First-principles data

r²SCAN run on trigonal Rb3Na2InF9 (No. 164) finished: energy above hull = 41 meV/atom, cohesive energy = 3.75 eV/atom, states at Fermi level = 0.28 per eV per atom, unenhanced Sommerfeld coefficient = 10.1 mJ/(mol K²), density = 3.97 g/cm³